crystal & method & remark & effective work function [eV] \\
\hline
Lu on an a-HfSiO4 substrate & r2SCAN & a learned potential made the glass; this method failed a lab check: effective work function on HfO₂ & 3.75 \\
crystalline Nb3ZrN4 on an a-HfO2 substrate, with 2 interfacial O atoms per nm² & r2SCAN & a learned potential made the glass; this method failed its lab check & 4.359 \\
crystalline HfRe on an a-ZrO2 substrate, with 7 interfacial O atoms per nm² & r2SCAN & a learned potential made the glass; this method failed its lab check & 3.635 \\
V3Bi on an a-ZrO2 substrate & r2SCAN & a learned potential made the glass; this method failed a lab check: effective work function on HfO₂ & 4.13 \\